Calculated properties

According to PBEsol+DMFT, Ti3VS3Se5 (P3m1) has an electronic heat capacity coefficient of 17.32 mJ/(mol K²).

According to PBEsol+DMFT, Co2Cu4AgPt (No. 25) has an electronic heat capacity coefficient of 92.00 mJ/(mol K²).

According to PBEsol+DMFT, PdPt2Si4 (No. 166) has an electronic heat capacity coefficient of 5.460 mJ/(mol K²).

According to PBEsol+DMFT, FeIr3 (No. 123) (+0.75% biaxial strain in the (001) plane) has an electronic heat capacity coefficient of 14.916 mJ/(mol K²).

According to PBEsol+DMFT, Rh4Co (No. 166) has an electronic heat capacity coefficient of 31.285 mJ/(mol K²).

According to PBEsol+DMFT, TiVN (No. 129) has an electronic heat capacity coefficient of 4.413 mJ/(mol K²).

At the PBEsol+DMFT level, Nb4Pt (R-3m) shows an electronic heat capacity coefficient of 13.875 mJ/(mol K²).

At the PBEsol+DMFT level, Ta5VCoSb (Pmm2) shows an electronic heat capacity coefficient of 45.280 mJ/(mol K²).

According to PBEsol+DMFT, PdPt2AgO6 (No. 65) (+2.4% biaxial strain in the (001) plane, other dimensions held) has an electronic heat capacity coefficient of 14.46 mJ/(mol K²).

At the PBEsol+DMFT level, ZrFeCoSi (No. 93) shows an electronic heat capacity coefficient of 11.020 mJ/(mol K²).

According to PBEsol+DMFT, manganese tetraboride (MnB4) (No. 58) (+1.5% uniaxial strain along [100]) has an electronic heat capacity coefficient of 8.310 mJ/(mol K²).

According to PBEsol+DMFT, Cr4GeC2As (P-6m2) has an electronic heat capacity coefficient of 46.080 mJ/(mol K²).